Q: What does hybrid DFT (HSE06) give for NaAm(CO3)2 (Pmc21)?
A: The calculated minimum direct energy gap is 3.39 eV.